DFT results

Cr$_2$Hf$_2$C$_3$ in C2/m; r2SCAN; unit cell volume 161.9 Å³; number of formula units Z 2
TiNbAl$_2$ in Pmmm; PBEsol; unit cell volume 64.18 Å³; number of atoms in the cell 4
W$_3$NbS$_7$Se in P3m1; PBE+D3(BJ); unit cell volume 215.7 Å³; number of formula units Z 1; volume per atom 17.97 Å³
FrCu3S2 in P-3m1; r²SCAN+rVV10; unit cell volume (Z = 1) 163.5 Å³
CdZnIn$_4$O$_8$ in F-43m; LDA; unit cell volume 718.5 Å³; number of formula units Z 4
BaCa$_2$PbO in P4/mmm; PBE; unit cell volume (Z = 1) 135.8 Å³; volume per atom 27.15 Å³
Mg2Hf3O8 in P63mc; SevenNet-l3i5 (machine-learned potential); unit cell volume (26 atoms) 328.8 Å³; volume per atom 12.65 Å³
MnPd$_5$ in P-62m; r2SCAN (remark: not the ground state); unit cell volume 89.77 Å³; number of atoms in the cell 6
Cs$_2$SnF$_6$ in P-3m1; rSCAN; unit cell volume 170.6 Å³; number of atoms in the cell 9
HfSnO$_4$ in Pnc2; PBEsol; unit cell volume 144.0 Å³; number of formula units Z 2
CdMg4O5 in Cm; PET-OMat-S (machine-learned potential); unit cell volume (20 atoms) 261.8 Å³
rhombohedral BaF₆Sn in R3̄, No. 148; PBE; unit cell volume (hexagonal axes, 24 atoms) 381.0 Å³